Task: estimate the r2SCAN+rVV10 result for amorphous (SnO2)0.98(Sb2O5)0.02 (remark: a learned potential made the glass).
Answer: density 6.60 g/cm3